Simulation summary

compound	symmetry	theory	result
K3SbO4	P-43n, cubic	MACE-MPA-0 (machine-learned potential)	unit cell volume 347.8 Å³; number of formula units Z 2; volume per atom 21.74 Å³
Zn3InAlSeS5	R3, rhombohedral	optB88-vdW	unit cell volume (hexagonal axes) 748.4 Å³; number of atoms in the cell 33
Gd6Pt13Al4	Im-3m, cubic	PBE+U	unit cell volume (46 atoms) 881.8 Å³
CuInSSe	R3m	PET-MAD-S 1.6 (machine-learned potential)	unit cell volume (hexagonal axes) 271.8 Å³; number of atoms in the cell 12
ScHfTe3	R-3, rhombohedral	DFT-r2SCAN	unit cell volume (hexagonal axes, 30 atoms) 881.1 Å³
B5P3Sb2	R3m, rhombohedral	PET-MAD-S 1.6 (machine-learned potential)	unit cell volume (hexagonal axes, 30 atoms) 424.8 Å³
KCuMnCl6	P312, trigonal	DFT-r2SCAN	unit cell volume (9 atoms) 236.3 Å³; volume per atom 26.26 Å³
In2AsP	Cm, monoclinic	GFN1-xTB (tight binding)	unit cell volume 217.9 Å³; number of formula units Z 2
Cs2LiScBr6	P-3m1, trigonal	DFT-r2SCAN	unit cell volume (Z = 1) 332.5 Å³
BaCa	Pm-3m, cubic	SCAN	unit cell volume 109.6 Å³; number of formula units Z 1; volume per atom 54.80 Å³
CuNb2Sb3	P-4m2	r²SCAN+SOC	unit cell volume (Z = 1) 119.0 Å³; volume per atom 19.84 Å³
Ti4V2CN5	P3m1	PET-OMAD-S (machine-learned potential)	unit cell volume 108.2 Å³; number of formula units Z 1